{"formula": "rhombohedral RbAg4As2", "sg": "R-3m", "xc": "r2SCAN", "cell volume (hexagonal axes, 21 atoms) [Å³]": 489.5}
{"formula": "monoclinic Bi3Se4", "sg": "C2/m", "xc": "r²SCAN+rVV10", "unit cell volume [Å³]": 431.8, "number of formula units Z": 2, "volume per atom [Å³]": 30.84}
{"formula": "orthorhombic strontium scandate", "sg": "Ama2", "xc": "rigid-ion Morse (force field)", "conventional cell volume (28 atoms) [Å³]": 511.3, "volume per atom [Å³]": 18.26}
{"formula": "L12 TiZn3", "xc": "PBE", "volume of the unit cell (Z = 1) [Å³]": 60.46}
{"formula": "tetragonal In2FeF4", "sg": "I4/mmm", "xc": "PBEsol", "volume of the unit cell [Å³]": 229.0, "number of atoms in the cell": 14}
{"formula": "orthorhombic HfMoGe", "sg": "Pnma", "xc": "BEEF-vdW", "unit cell volume (Z = 4) [Å³]": 207.9}
{"formula": "trigonal AgCuAl", "sg": "P3m1", "xc": "r2SCAN", "unit cell volume [Å³]": 44.28, "number of atoms in the cell": 3}
{"formula": "FrRbAg2Se2", "sg": "C2/m", "xc": "r2SCAN", "volume of the conventional unit cell [Å³]": 380.1, "number of formula units Z": 2, "volume per atom [Å³]": 31.68}
{"formula": "orthorhombic Ga2ZrWO8", "sg": "Amm2", "xc": "PBE", "cell volume V (Z = 2) [Å³]": 448.1}
{"formula": "monoclinic Bi2ReO6F", "sg": "Cc", "xc": "r²SCAN+rVV10", "cell volume [Å³]": 560.4, "number of formula units Z": 4}
{"formula": "Fe2Ti8O19", "sg": "P-1", "xc": "r²SCAN+U", "unit cell volume (Z = 2) [Å³]": 606.1, "volume per atom [Å³]": 10.45}
{"formula": "HgBe2P2", "sg": "P-3m1", "xc": "PBEsol", "conventional cell volume [Å³]": 75.52, "number of formula units Z": 1}
{"formula": "rhombohedral PbZr(BO3)2", "sg": "R-3", "xc": "r2SCAN", "unit cell volume (hexagonal axes, 30 atoms) [Å³]": 372.3}
{"formula": "CdHg2ZnTeS3", "sg": "Amm2", "xc": "LDA", "cell volume [Å³]": 403.1, "number of atoms in the cell": 16}
{"formula": "Mn3O4", "sg": "Fdd2", "xc": "PBEsol", "unit cell volume [Å³]": 602.5, "number of atoms in the cell": 56}
{"formula": "Cs2Se5", "sg": "P212121", "xc": "PBE", "unit cell volume (Z = 4) [Å³]": 1124, "volume per atom [Å³]": 40.16}
{"formula": "tetragonal Co2NiPt", "sg": "P4_2/mmc", "xc": "r2SCAN", "cell volume (Z = 2) [Å³]": 96.56, "volume per atom [Å³]": 12.07}
{"formula": "SrCuAg", "sg": "P-6m2", "xc": "r2SCAN", "unit cell volume [Å³]": 73.17, "number of atoms in the cell": 3, "volume per atom [Å³]": 24.39}
{"formula": "orthorhombic zirconia", "sg": "Pca2_1", "xc": "r2SCAN", "remark": "doubtful: two programs disagree under PBEsol", "conventional cell volume [Å³]": 136.7, "number of atoms in the cell": 12, "volume per atom [Å³]": 11.39}
{"formula": "orthorhombic YWB4", "sg": "Pbam", "xc": "r2SCAN", "cell volume V [Å³]": 254.4, "number of atoms in the cell": 24}
{"formula": "stannite Cu2ZnSiTe4", "xc": "r2SCAN", "unit cell volume [Å³]": 425.3, "number of atoms in the cell": 16}
{"formula": "monoclinic HfTiS3Se", "sg": "Cm", "xc": "rev-vdW-DF2", "cell volume [Å³]": 254.8, "number of atoms in the cell": 12}
{"formula": "monoclinic MnPt5", "sg": "C2/m", "xc": "PBEsol", "remark": "not the ground state", "volume of the conventional unit cell (Z = 2) [Å³]": 176.9, "volume per atom [Å³]": 14.74}
{"formula": "tetragonal CaLaAlO4", "sg": "I4mm", "xc": "r²SCAN+rVV10", "unit cell volume (Z = 2) [Å³]": 167.8}
{"formula": "hexagonal KZnP", "sg": "P-6m2", "xc": "r2SCAN", "volume of the conventional unit cell [Å³]": 72.78, "number of formula units Z": 1, "volume per atom [Å³]": 24.26}
{"formula": "orthorhombic In4Al2N3P3", "sg": "C222", "xc": "r2SCAN", "unit cell volume (Z = 2) [Å³]": 437.8, "volume per atom [Å³]": 18.24}
{"formula": "NiPt", "sg": "Pm-3m", "xc": "PBE", "volume of the conventional unit cell (2 atoms) [Å³]": 26.63}
{"formula": "monoclinic Al4S4TeSe", "sg": "Cm", "xc": "rVV10", "unit-cell volume [Å³]": 467.7, "number of atoms in the cell": 20}
{"formula": "Mn2FeB6", "sg": "P63/mmc", "xc": "r2SCAN", "unit cell volume (Z = 2) [Å³]": 136.6}
{"formula": "face-centered cubic nickel", "xc": "r2SCAN", "unit-cell volume (4 atoms) [Å³]": 42.00}
{"formula": "monoclinic Sn7ZnO8", "sg": "Cm", "xc": "rev-vdW-DF2", "unit-cell volume [Å³]": 546.6, "number of atoms in the cell": 32, "volume per atom [Å³]": 17.08}
{"formula": "orthorhombic Cs2Pd2PtSe4", "sg": "Fmmm", "xc": "PBEsol", "unit cell volume (36 atoms) [Å³]": 1022, "volume per atom [Å³]": 28.40}